- YMg2CBi (P4/mmm): DFT-r2SCAN volume per atom 20.2 Å3/atom
- Sr3Fe2PtO9 (P-3m1): DFT-HSE06 maximum absolute local magnetic moment on Fe (atomic-sphere integration) 3.69 μB, maximum absolute local magnetic moment on Pt (atomic-sphere integration) 0.37 μB, maximum absolute local magnetic moment on O (atomic-sphere integration) 0.15 μB
- InSnSe (P-3m1), at 600 K: r2SCAN+rVV10 median MFP of heat-carrying phonons 15 nm, median group velocity of heat-carrying phonons 1.5 km s⁻¹, median lifetime of heat-carrying phonons 9.1 ps
- Mg6CuGa (I4/mmm): DFT-r2SCAN main component Vzz of the EFG tensor at Cu 0.55 ×10²¹ V/m², EFG asymmetry parameter η at the Cu site 0.00, magnitude of the Cu quadrupole coupling constant 2.92 MHz, highest pure quadrupole resonance frequency of copper 1.46 MHz, main component Vzz of the EFG tensor at Ga -0.42 ×10²¹ V/m², EFG asymmetry parameter η at the Ga site 0.00
- Sc3AgAu (Cmcm): DFT-r2SCAN main component Vzz of the EFG tensor at Ag -3.52 ×10²¹ V/m², EFG asymmetry parameter η at the Ag site 0.01
- GeSeS (Fdd2), random alloy: r2SCAN+rVV10 ΔH_mix 3.4 meV atom⁻¹, solid-solution interaction parameter W 0.020 eV per shared site, density ρ 3.73 g/cc, relative volume of mixing ΔV_mix/V_Vegard 0.2 %
- NaTlMoBr6 (P-31c): r2SCAN+U+rVV10 Neel temperature 453 K, T_ord (mean field) 692 K, θCW 618 K, energy span of the magnon dispersion 263 meV, maximum magnon velocity 32 km s⁻¹
- Na2TiCl4(011) (Pbam), top layer NaCl, then Cl, from the bulk band edges: r2SCAN+U surface EA 2.11 eV
- Ho6FeSb2 (P-62m): r2SCAN+rVV10 density ρ 9.10 g/cc [lab value: density 9.019 g/cm³ (Fe2P type, X-ray density, powder XRD Rietveld)]
- HgBeSe2 (I-42d): DFT-HSE06 net magnetic moment μ 0.00 μ_B/atom
- Nb9O21(PO4) (I-4), O vacancy, site 8g at 0.18 0.78 0.02: DFT-HSE06 (remark: further charges may be stable; By its imaginary polar vibration the perfect crystal would distort at 0 K, and these numbers are for the undistorted form) (2+/+) defect level above the top of the valence band 3.69 eV, (2+/+) defect level below the bottom of the conduction band 0.00 eV, (+/0) defect level above the top of the valence band 3.69 eV, (+/0) defect level below the bottom of the conduction band 0.00 eV
- Ti4Ru3Ir (Pmmm): DFT-r2SCAN mean imaginary dielectric constant ε₂ due to interband transitions at wavelengths of 800 to 2500 nm 25
- MgAs2O6 (P-31m), hole carriers: HSE06 with spin–orbit coupling absolute Seebeck coefficient S(T = 600 K) at doping level N = 1e+18 cm⁻³ 851 μV/K, absolute Seebeck coefficient S(T = 600 K) at doping level N = 1e+19 cm⁻³ 653 μV/K, absolute Seebeck coefficient S(T = 600 K) at doping level N = 1e+20 cm⁻³ 455 μV/K, absolute Seebeck coefficient S(T = 600 K) at doping level N = 1e+21 cm⁻³ 259 μV/K
- Lu4Au3Li (P4/mmm): DFT-PBEsol electronic density of states near the Fermi level (within about 0.2 eV) 0.525 states/eV per atom, Hill-averaged shear modulus GH 39.09 GPa, E_VRH 99.57 GPa, C11 131.7 GPa, C12 55.69 GPa, C13 47.32 GPa
- AuZrAsO5 (C2/c): r2SCAN+rVV10 volume per atom 14.6 Å3/atom
- PtVO4 (C2/m): r2SCAN+U volume per atom 12.6 Å3/atom
- orthorhombic NbB(010)/Ruddlesden-Popper Ba2ZrS4(001) junction: r2SCAN+rVV10 shortest interfacial contact distance 2.61 angstrom, interfacial dipole 1.38 eV
- Pd3Bi4 (C2/m): DFT-r2SCAN nearest-neighbour bond length d(Pd–Bi) 2.81 angstrom
- MoFeB2 (Amm2): DFT-r2SCAN mean imaginary dielectric constant ε₂ due to interband transitions at wavelengths of 800 to 2500 nm 34
- P63/mmc V2AlC(0001) on P-62m Pd2Si(11-21): r2SCAN+rVV10 ideal work of separation 4.64 J m-2, shortest interfacial contact distance 2.46 angstrom, contact potential difference Φ(film) − Φ(substrate) -0.0156 eV
- Fr2NiO2 (I4/mmm): r2SCAN+U+rVV10 volume per atom 27.0 Å3/atom
- BaGaAlS4 (P4/nbm): DFT-r2SCAN (remark: without LO-TO splitting) highest-frequency Γ mode without LO–TO splitting 480 1/cm
- TaTe2Cl2 (C2/m): r2SCAN+rVV10 energy above the convex hull 121 meV atom⁻¹, cohesive energy per atom 4.04 eV/atom, density ρ 6.07 g/cc, DFT+SOC formation energy -0.842 eV/atom
- TaFe2Ni2Zn (P-4m2), superlattice period 2 + 2: DFT-PBEsol net magnetic moment μ 0.31 μ_B/atom
- KNbF6 (P42/mcm), electrons: r2SCAN with spin–orbit coupling (remark: The electrons are so heavy that they may hop rather than move in bands, which the calculation assumes) absolute Seebeck coefficient S(T = 900 K) at doping level N = 1e+18 cm⁻³ -887 μV/K, absolute Seebeck coefficient S(T = 900 K) at doping level N = 1e+19 cm⁻³ -688 μV/K, absolute Seebeck coefficient S(T = 900 K) at doping level N = 1e+20 cm⁻³ -490 μV/K, absolute Seebeck coefficient S(T = 900 K) at doping level N = 1e+21 cm⁻³ -289 μV/K
- PdAlTe4 (C2/m): r2SCAN+rVV10 CIE 1976 lightness 84, a* (CIELAB colour) -1, colour coordinate b* 15, C* 15
- TaTi2S2Se4 (Cm), -1.5% (001) biaxial strain, out-of-plane dimension fixed: BEEF-vdW electronic density of states near the Fermi level (within about 0.2 eV) 0.434 states/eV per atom
- ZnAl2SeS3 (P1), T = 300 K: DFT-r2SCAN lattice thermal conductivity κL 12 W/(m K), isotopically pure lattice thermal conductivity 12 W/(m K), lattice thermal conductivity including grain-boundary scattering (100 nm grains) 4.9 W/(m K), phonon thermal diffusivity 7.0 mm²/s, volumetric specific heat at constant volume 1.66 MJ/(m³ K), anharmonic linewidth/frequency (heat-capacity-weighted, %) 0.89
- HfTiCl6 (P-31c): r2SCAN+U+rVV10 θCW -12 K
- Sc12C5S7 (C2/m): DFT-r2SCAN net magnetic moment μ 0.00 μ_B/atom
- HfAuAl (F-43m), (001)-plane biaxial strain: -0.5%: DFT-HSE06 computed E_gap 0.95 eV
- YAu8Zn4 (I4/mmm): DFT-r2SCAN computed E_gap 0.00 eV